AgAlMnTe3 (Cm); DFT (r2SCAN) (remark: not the ground state); magnetic moment per formula unit 5.00 μB
Mn2Al2Ge (P-3m1); BEEF-vdW (remark: another spin order may be lower); total magnetic moment 3.99 μB/formula unit